HSE06+D3 predicts that PdSe2Br2Cl4 (space group P-1) has a V/N of 30 Å³/atom.
r²SCAN gives AlFeRh6 (space group #12) a Fe 3d PDOS at E_F (states/eV/Fe atom) of 0.81, a Rh 4d PDOS at E_F (states/eV/Rh atom) of 0.79 and an Al 3p PDOS at E_F (states/eV/Al atom) of 0.15.
r2SCAN+rVV10 gives glassy germanium-arsenic-antimony-selenium (12 at.% Ge, 23 at.% As, 25 at.% Sb and 40 at.% Se) (remark: a learned potential made the glass) an average Z*(As) of -0.07 e, an average Z*(Ge) of 2.23 e, an average Z*(Sb) of 1.99 e and an average Z*(Se) of -1.85 e.
r2SCAN+U predicts that NiNb2O6 (space group P321) (at 600 K) has a frequency at 50% cumulative lattice thermal conductivity of 64 cm-1 and a frequency at 90% cumulative lattice thermal conductivity of 212 cm-1.
HSE06 gives C15H17N3O3S (space group #2) a calculated minimum vertical gap between the valence and conduction bands of 2.85 eV and a bandgap calculated with spin–orbit coupling (SOC) of 2.72 eV.
r²SCAN predicts that CaF5Zn (space group #15) has a ΔH_f of -2.9 eV/atom.
r2SCAN+rVV10 with HSE06 band edges predicts that a Bi_{i} center in Bi3LaSe6 (space group #11) (in the growth environment that most promotes this defect) (remark: further charges may be stable) has a formation energy in the +3 charge state with the Fermi level at the valence band maximum of -1.44 eV, a formation energy in the +2 charge state with the Fermi level at the valence band maximum of -0.52 eV, a formation energy in the +1 charge state with the Fermi level at the valence band maximum of 0.44 eV and a formation energy in the 0 charge state with the Fermi level at the valence band maximum of 2.01 eV.
r²SCAN predicts that CuMgO2 (space group #141) (evaluated at temperature T = 600 K) has a lattice heat conductivity of 9.2 W/m-K, a lattice thermal conductivity κ_pure of isotopically pure material of 9.2 W/m-K, a lattice thermal conductivity of a polycrystal with 100 nm grains of 5.6 W/m-K, a lattice heat diffusivity of 2.2 mm²/s, a C_V of 4.07 MJ/(m³ K) and a heat-capacity-weighted anharmonic linewidth (% of frequency) of 5.9.
r²SCAN predicts that In2Pd2Sr (space group #62) has a V_zz at the Sr nucleus of 2.35 ×10²¹ V/m², a η of the EFG at Sr of 0.40, a magnitude of the Sr quadrupole coupling constant of 17.3 MHz and a highest ν_NQR(Sr) of 2.85 MHz.
r²SCAN predicts that VFe5Al2 (space group I4/mmm) has a μ_0M of 1.26 T and a degree of spin polarisation at the Fermi energy of -11 %.
SCAN+rVV10 predicts that a (110) slab of CoY2Zn (space group #225) (film thickness 12.0 Å) has a DOS near E_F (about ±0.2 eV) of 0.836 states/eV per atom.
PBEsol+DMFT at 600 K with a fixed double counting, paramagnetic predicts that Chevrel-phase Mo6NaSe8 (double counting: fixed, kelvin: 600) has a charge gap of the paramagnetic DMFT solution of 0.0 eV, a mass enhancement m*/m from DFT+DMFT of 1.10, a γ_DMFT per f.u. of 25.2 mJ/(mol K²), a maximum persistent local moment μ_loc (one Cartesian component, paramagnetic DMFT) of 0.10 μB and a largest single-axis instantaneous local moment from dynamical mean-field theory of 1.73 μB.